DFT results

| crystal | symmetry | theory | result |
|---|---|---|---|
| Cd4Se3S | Pmn21 | r²SCAN | cell volume V 447.2 Å³; number of formula units Z 2; volume per atom 27.95 Å³ |
| YInN2 | Cm, #8 | GGA-PBEsol | cell volume V (24 atoms) 322.2 Å³ |
| spinel CdGa2O4 | - | PW91 | cell volume V 668.3 Å³; number of formula units Z 8 |
| AgAuCl4 | C2/c, #15 | rVV10 | cell volume V 587.3 Å³; number of atoms in the cell 24 |